{"compound": "MgPdBr6", "space_group": "C2", "method": "r²SCAN+rVV10", "unit cell volume [Å³]": 441.4, "number of formula units Z": 2}
{"compound": "Zr₁₆Cd₅Ga₅N₈", "space_group": "R3m, No. 160", "method": "r2SCAN", "unit cell volume (hexagonal axes) [Å³]": 3454, "number of formula units Z": 6}
{"compound": "alpha-SnO", "space_group": "P4/nmm", "method": "r2SCAN", "unit cell volume (Z = 2) [Å³]": 71.60}
{"compound": "Ba2As", "space_group": "Fm-3m", "method": "MACE-MPA-0 (machine-learned potential)", "unit cell volume [Å³]": 491.8, "number of atoms in the cell": 12, "volume per atom [Å³]": 40.99}